First-principles data

CaCeHg2 [Fm-3m] was studied in r²SCAN, where its density equals 8.81 g/cm³, its cohesive energy equals 2.29 eV/atom and its states at Fermi level equals 1.09 per eV per atom. Within r2SCAN+U, Ag₃CoF₆ [C2/m] is found to have a density of 5.43 g/cm³ and an energy above competing phases of 87 meV/atom. Within r²SCAN, Na5Li3Nb8O24 [R3] is found to have a density of 4.53 g/cm³, an energy above competing phases of 16 meV/atom and a cohesive energy of 5.99 eV/atom. Within r2SCAN+rVV10, Ca₂Sb [I4/mmm] is found to have a density of 3.58 g/cm³, an energy above competing phases of -3 meV/atom and a cohesive energy of 3.47 eV/atom. As measured, Ca2Sb (I4mm) has a density of 3.65 g/cm³ (single crystal). CaZnOSe [P6₃mc] was studied in r²SCAN, where its density equals 4.45 g/cm³, its energy above competing phases equals 24 meV/atom and its cohesive energy equals 4.24 eV/atom. IrBi₄TeI [C2/m] was studied in r2SCAN+D4, where its density equals 8.87 g/cm³ and its energy above competing phases equals 68 meV/atom. Within r²SCAN, RbTlO₂ [R3̄m] is found to have a density of 7.95 g/cm³, an energy above competing phases of -65 meV/atom and a cohesive energy of 3.25 eV/atom. Within r²SCAN, GdAg₆Zn [Fm3̄m] is found to have a density of 9.73 g/cm³, a cohesive energy of 2.78 eV/atom and a states at Fermi level of 0.36 per eV per atom. Sr2NiIrO6 [R-3] was studied in r2SCAN+U, where its density equals 7.12 g/cm³. Within r²SCAN, OsSi₂P₄ [Cmc2₁] is found to have a density of 5.35 g/cm³ and a cohesive energy of 4.80 eV/atom. InBAs₂ [P4̄m2] was studied in GGA-PBEsol (remark: doubtful), where its density equals 5.696 g/cm³. SbB₃O₆ [C2] was studied in r²SCAN, where its density equals 3.76 g/cm³, its energy above competing phases equals -26 meV/atom and its cohesive energy equals 6.10 eV/atom. NaZnP [P4/nmm] was studied in vdW-DF3-opt2, where its density equals 3.56 g/cm³ and its energy above competing phases equals 15 meV/atom. Na₂LiBN₂ [P4₂/mnm] was studied in r²SCAN, where its density equals 1.99 g/cm³ and its cohesive energy equals 3.92 eV/atom. KBi [Imma] was studied in vdW-DF-cx, where its density equals 6.05 g/cm³, its energy above competing phases equals 12 meV/atom and its states at Fermi level equals 0.27 per eV per atom. Within GGA-PBEsol, Cs₂BF₃(BF₄)₂ [C2] is found to have a density of 2.50 g/cm³. lead(IV) fluoride [I4₁/amd] was studied in r2SCAN+rVV10, where its density equals 7.31 g/cm³ and its cohesive energy equals 3.44 eV/atom. In the lab, PbF4 (I4/mmm) shows a density of 6.7 g/cm³ and a cohesive energy of 3.02 eV per atom (heats of formation). CsLaO2 [P63/mmc] was studied in r²SCAN, where its density equals 5.96 g/cm³, its energy above competing phases equals -75 meV/atom and its cohesive energy equals 5.37 eV/atom. NaMnCrS₄ [Imma] was studied in GGA-PBE, where its density equals 3.09 g/cm³, its energy above competing phases equals 86 meV/atom and its cohesive energy equals 3.76 eV/atom. Within r2SCAN+rVV10, tetragonal potassium trifluorochromate(II) is found to have a density of 3.43 g/cm³ and a cohesive energy of 4.37 eV/atom. NaAcTi₂O₆ [Fm3̄m] was studied in r²SCAN, where its density equals 6.16 g/cm³, its energy above competing phases equals -1 meV/atom and its cohesive energy equals 6.42 eV/atom. MnTcI6 [P312] was studied in r2SCAN+U+rVV10, where its density equals 5.27 g/cm³ and its energy above competing phases equals -3 meV/atom. SbCOI3 [P4mm] was studied in r2SCAN+D4, where its density equals 3.90 g/cm³ and its energy above competing phases equals 315 meV/atom. Within r²SCAN, Bi₃ScO₆ [R3̄] is found to have a density of 7.94 g/cm³, an energy above competing phases of 59 meV/atom and a cohesive energy of 4.66 eV/atom.